Computed values

Ga<sub>3</sub>RuZr<sub>2</sub> [Pm, monoclinic]; r2SCAN with the coupling to phonons; electronic specific heat coefficient γ calculated with r2SCAN 14.16 mJ/(mol K²)
Rh<sub>4</sub>GeAs<sub>3</sub> [Pm, monoclinic]; r2SCAN with the coupling to phonons; electronic specific heat coefficient γ calculated with r2SCAN 11.75 mJ/(mol K²)
GaTi<sub>2</sub>N [P6<sub>3</sub>/mmc, hexagonal]; r2SCAN with the coupling to phonons; electronic specific heat coefficient γ calculated with r2SCAN 5.03 mJ/(mol K²)
BiSc<sub>2</sub>O [P4/nmm, tetragonal]; r2SCAN with the coupling to phonons; electronic specific heat coefficient γ calculated with r2SCAN 5.49 mJ/(mol K²)
Mo<sub>2</sub>Zr<sub>2</sub>C<sub>3</sub> [R-3m, rhombohedral]; r2SCAN with the coupling to phonons; electronic specific heat coefficient γ calculated with r2SCAN 12.82 mJ/(mol K²)